1. phase Pi Al3Si2O7(OH)3: DFT-r2SCAN volume 8.6 Å^3/atom
2. (110)-oriented LaNi5Ge2 surface (space group No. 71), spin-unpolarized: DFT-r2SCAN γ_surf 1.30 J/m²
3. Cu2BeSiTe4 (space group No. 31): HSE06+D3 volume 23.9 Å^3/atom
4. La2Cu3GaGe4 (space group P-4m2): DFT-r2SCAN Ge-4p N(E_F) per eV per Ge atom 0.21
5. Sr2MgZn (space group No. 123): DFT-r2SCAN volume-normalized absorption cross section of a small nanosphere in water (400–700 nm) 37 μm²/μm³, volume-normalized absorption cross section of a small nanosphere in water (700–1350 nm) 8.1 μm²/μm³
6. chalcopyrite MgGeSb2: r2SCAN+rVV10 11 component of the elastic stiffness tensor in Voigt notation 67.8 GPa, 12 component of the elastic stiffness tensor in Voigt notation 36.1 GPa, 13 component of the elastic stiffness tensor in Voigt notation 38.1 GPa, 33 component of the elastic stiffness tensor in Voigt notation 58.0 GPa, 44 component of the elastic stiffness tensor in Voigt notation 28.7 GPa, 66 component of the elastic stiffness tensor in Voigt notation 24.6 GPa
7. BeAs2 (space group No. 14), n-type conduction: HSE06+SOC absolute Seebeck coefficient S(T = 900 K) at doping level N = 1e+18 cm⁻³ -670 μV K⁻¹, absolute Seebeck coefficient S(T = 900 K) at doping level N = 1e+19 cm⁻³ -473 μV K⁻¹, absolute Seebeck coefficient S(T = 900 K) at doping level N = 1e+20 cm⁻³ -276 μV K⁻¹, absolute Seebeck coefficient S(T = 900 K) at doping level N = 1e+21 cm⁻³ -90 μV K⁻¹
8. PdPtS2 (space group Pmmm): r2SCAN+SOC (remark: The undoped crystal's own electrons and holes change the coefficient by 10 μV/K or more up to 10¹⁹ per cm³ at 300 K, up to 10²⁰ at 600 K and up to 10²⁰ at 900 K, and the second set's often at heavier doping and lower temperature too. Those values hang on the gap, and on giving electrons and holes the same relaxation time. r2SCAN usually makes a gap too narrow. HSE06 gives these bands a gap of 0.96 eV) thermoelectric power of the undoped crystal parallel to the c axis at 300 K -198 μV K⁻¹, thermoelectric power of the undoped crystal parallel to the c axis at 600 K -48 μV K⁻¹, thermoelectric power of the undoped crystal parallel to the c axis at 900 K -48 μV K⁻¹
9. Sc5Zr5Ge6 (space group No. 38): DFT-r2SCAN minimum Sc–Ge interatomic distance 2.71 Å, minimum Zr–Ge interatomic distance 2.73 Å, Sc–Sc nearest-neighbor distance 2.84 Å
10. Na2HgCdBr6 (space group No. 146): r2SCAN+rVV10 m_n* parallel to the (001) plane 0.42 m₀, c-axis electron effective mass 0.35 m₀
11. TlFe(SO4)2 (space group No. 148): DFT-HSE06 calculated E_g 3.21 eV
12. Ca2Rh5Ga2Ge (space group No. 127): DFT-r2SCAN volume-normalized absorption cross section of a small nanosphere in water (400–700 nm) 18 μm²/μm³, volume-normalized absorption cross section of a small nanosphere in water (700–1350 nm) 6.0 μm²/μm³